* HgAu2S2 (space group P21): r2SCAN+rVV10 unit cell volume 447.4 Å³, number of formula units Z 4
* orthorhombic Co-Ni-Al compound Co3NiAl6 (space group Amm2): PET-OMat-S (machine-learned potential) unit cell volume 250.3 Å³, number of formula units Z 2
* Fe2Ir3Sn (space group Cmmm): r²SCAN unit cell volume (Z = 2) 175.1 Å³
* rhombohedral As3CsO12Zr2 (space group R-3c): r2SCAN+rVV10 unit cell volume (hexagonal axes, Z = 6) 1761 Å³
* Ti2InC (space group P63/mmc): r2SCAN+D3 unit cell volume (Z = 2) 118.1 Å³, volume per atom 14.76 Å³
* Pb2HfTiO6 (space group P4/mmm): GGA-PBE unit cell volume (10 atoms) 134.6 Å³
* trigonal sodium ruthenium iridium oxide (NaRuIrO6) (space group P312): r²SCAN unit cell volume (Z = 1) 114.9 Å³, volume per atom 12.77 Å³
* K2Pd6B3 (space group P-3): r²SCAN unit cell volume 292.6 Å³, number of atoms in the cell 11
* trigonal AlAsGaN (space group P3m1): PET-OMAD-S (machine-learned potential) unit cell volume 64.22 Å³, number of atoms in the cell 4
* tetragonal palladium nickel aluminum phosphide (PdNi4AlP) (space group P4/mmm): GGA-PBEsol unit cell volume 82.46 Å³, number of formula units Z 1, volume per atom 11.78 Å³
* cubic In-Cu-Sn compound In2CuSn (space group Fm-3m): GGA-PBE unit cell volume 384.7 Å³, number of formula units Z 4
* hexagonal Sc-Pt-Ga-Al compound Sc3PtGa2Al3 (space group P-62m): MACE-MPA-0 (machine-learned potential) unit cell volume (Z = 1) 161.5 Å³